Calculated properties

r2SCAN + spin-orbit coupling gives conduction electrons in CaSn$_{4}$Se$_{5}$ (Immm, No. 71) (remark: The undoped crystal's own electrons and holes change the coefficient by 10 μV/K or more up to 10¹⁸ per cm³ at 300 K, up to 10¹⁹ at 600 K and up to 10²⁰ at 900 K, and the second set's often at heavier doping and lower temperature too. Those values, of which some even have their sign reversed, hang on the gap, and on giving electrons and holes the same relaxation time. r2SCAN usually makes a gap too narrow. HSE06 gives these bands a gap of 0.23 eV) a (S²σ/τ)_max at T = 600 K subject to abs(S) ≥ 100 μV/K of 21 ×10¹⁰ W/(m K² s).